DFT results

DFT-r2SCAN run on Na2GdIO6 (P21/c) finished: EFG Vzz (Na) = -0.69 ×10²¹ V/m², electric field gradient asymmetry η at the sodium nucleus = 0.06, magnitude of the Na quadrupole coupling constant = 1.73 MHz, max. NQR freq. (Na) = 0.864 MHz, EFG Vzz (Gd) = 4.53 ×10²¹ V/m², electric field gradient asymmetry η at the gadolinium nucleus = 0.95